- Al₁₀Fe₂Sr (space group Cmcm, orthorhombic): DFT (r2SCAN) enthalpy of formation -0.2 eV atom⁻¹
- CdGa₂S₂Se₂ (space group C2, monoclinic): r2SCAN+rVV10 enthalpy of formation -0.8 eV atom⁻¹
- Ni3PdTl8 (space group Pm-3m): hybrid DFT (HSE06) enthalpy of formation 0.1 eV atom⁻¹
- CN₂Ti₄ (space group I4̄m2, tetragonal): DFT (r2SCAN) enthalpy of formation -1.5 eV atom⁻¹